Q: What does r²SCAN+rVV10 give for InTe2Se [No. 11]?
A: The constant-volume heat capacity (Cv, 50 K) is 52.8 J/(mol K), the constant-volume heat capacity (Cv, 100 K) is 81.2 J/(mol K), the constant-volume heat capacity (Cv, 200 K) is 94.4 J/(mol K), the constant-volume heat capacity (Cv, 298 K) is 97.2 J/(mol K), the constant-volume heat capacity (Cv, 600 K) is 99.2 J/(mol K) and the constant-volume heat capacity (Cv, 1000 K) is 99.6 J/(mol K).

Q: What does r²SCAN+U give for NiGa(BO3)2 [No. 2]?
A: The constant-volume heat capacity (Cv, 50 K) is 9 J/(mol K), the constant-volume heat capacity (Cv, 100 K) is 44 J/(mol K), the constant-volume heat capacity (Cv, 200 K) is 110 J/(mol K), the constant-volume heat capacity (Cv, 298 K) is 151 J/(mol K), the constant-volume heat capacity (Cv, 600 K) is 210 J/(mol K) and the constant-volume heat capacity (Cv, 1000 K) is 233 J/(mol K).

Task: estimate the r2SCAN result for K4GeO4 (potassium orthogermanate) [No. 2].
Answer: constant-volume heat capacity (Cv, 50 K) 54.9 J/(mol K), constant-volume heat capacity (Cv, 100 K) 114.3 J/(mol K), constant-volume heat capacity (Cv, 200 K) 167.4 J/(mol K), constant-volume heat capacity (Cv, 298 K) 190.8 J/(mol K), constant-volume heat capacity (Cv, 600 K) 214.2 J/(mol K) and constant-volume heat capacity (Cv, 1000 K) 220.5 J/(mol K)

Q: What does r2SCAN give for YSc3S6 [P21/m]?
A: The constant-volume heat capacity (Cv, 50 K) is 38 J/(mol K), the constant-volume heat capacity (Cv, 100 K) is 120 J/(mol K), the constant-volume heat capacity (Cv, 200 K) is 200 J/(mol K), the constant-volume heat capacity (Cv, 298 K) is 225 J/(mol K), the constant-volume heat capacity (Cv, 600 K) is 243 J/(mol K) and the constant-volume heat capacity (Cv, 1000 K) is 247 J/(mol K).

Q: What does r2SCAN give for RbSr4(BO3)3 [No. 40]?
A: The constant-volume heat capacity (Cv, 50 K) is 65 J/(mol K), the constant-volume heat capacity (Cv, 100 K) is 160 J/(mol K), the constant-volume heat capacity (Cv, 200 K) is 252 J/(mol K), the constant-volume heat capacity (Cv, 298 K) is 301 J/(mol K), the constant-volume heat capacity (Cv, 600 K) is 372 J/(mol K) and the constant-volume heat capacity (Cv, 1000 K) is 403 J/(mol K).

Q: What does r2SCAN give for TlF3 [Pnma]?
A: The constant-volume heat capacity (Cv, 50 K) is 21.2 J/(mol K), the constant-volume heat capacity (Cv, 100 K) is 48.0 J/(mol K), the constant-volume heat capacity (Cv, 200 K) is 77.2 J/(mol K), the constant-volume heat capacity (Cv, 298 K) is 88.0 J/(mol K), the constant-volume heat capacity (Cv, 600 K) is 96.4 J/(mol K) and the constant-volume heat capacity (Cv, 1000 K) is 98.4 J/(mol K).

Task: estimate the r²SCAN+rVV10 result for Sr5MnS6 [No. 12].
Answer: constant-volume heat capacity (Cv, 50 K) 94 J/(mol K), constant-volume heat capacity (Cv, 100 K) 196 J/(mol K), constant-volume heat capacity (Cv, 200 K) 264 J/(mol K), constant-volume heat capacity (Cv, 298 K) 282 J/(mol K), constant-volume heat capacity (Cv, 600 K) 295 J/(mol K) and constant-volume heat capacity (Cv, 1000 K) 298 J/(mol K)

Q: What does r²SCAN+rVV10 give for RbBaPS4 [Pnma]?
A: The constant-volume heat capacity (Cv, 50 K) is 62.3 J/(mol K), the constant-volume heat capacity (Cv, 100 K) is 103.6 J/(mol K), the constant-volume heat capacity (Cv, 200 K) is 139.3 J/(mol K), the constant-volume heat capacity (Cv, 298 K) is 154.7 J/(mol K), the constant-volume heat capacity (Cv, 600 K) is 168.7 J/(mol K) and the constant-volume heat capacity (Cv, 1000 K) is 172.2 J/(mol K).